Calculated properties

| formula | space group | functional | result |
|---|---|---|---|
| La2C2N4O | C2/c | GGA-PBEsol | cell volume V (36 atoms) 485.6 Å³; volume per atom 13.49 Å³ |
| ScGa2Cu3O6 | C2/m | r²SCAN | volume of the conventional unit cell 277.8 Å³; number of formula units Z 2; volume per atom 11.58 Å³ |
| Cs2MgBr3Cl | Immm | MACE-MPA-0+D3(BJ) (machine-learned potential) | unit cell volume 488.6 Å³; number of formula units Z 2 |
| HfGe2SiO8 | Immm | GGA-PBE | conventional cell volume 245.4 Å³; number of formula units Z 2 |
| Be2GeSe4 | I-4 | r2SCAN+rVV10 | unit cell volume 284.9 Å³; number of formula units Z 2 |
| CuAl(PO4)F | P-1 | r²SCAN | unit cell volume (Z = 2) 166.4 Å³ |
| Fr2AgScCl6 | Fm-3m | r2SCAN+rVV10 | unit cell volume (40 atoms) 1137 Å³; volume per atom 28.43 Å³ |
| Ti3CoPd2Ge3 | Amm2 | GGA-PBE | unit cell volume (18 atoms) 273.0 Å³; volume per atom 15.17 Å³ |
| KGd3S5 | Cmcm | GGA-PBE | unit-cell volume (Z = 4) 946.1 Å³ |
| Ge2SiC | Cm | GGA-PBEsol | volume of the unit cell 256.4 Å³; number of formula units Z 4; volume per atom 16.02 Å³ |
| Sr2CdGeN | P21/m | HSE12s | unit cell volume (Z = 2) 251.2 Å³ |
| Ni6Cu5Al | Immm | r²SCAN | cell volume V 263.8 Å³; number of atoms in the cell 24 |
| B3N2P | I-4m2 | PET-MAD-S 1.6 (machine-learned potential) | cell volume (12 atoms) 91.16 Å³ |
| SrPtGa | P213 | r²SCAN | unit-cell volume (12 atoms) 301.6 Å³ |
| K3Cu3Bi2 | R-3m | r2SCAN+rVV10 | cell volume (hexagonal axes, Z = 3) 679.0 Å³ |
| BaSrZr2O6 | Imm2 | GGA-PBE | unit cell volume 293.1 Å³; number of formula units Z 2 |